| Formula | Space group | Method | Cell volume V (4 atoms) [Å³] |
|---|---|---|---|
| AuInSb2 | P4mm | DFT-HSE06 | 97.47 |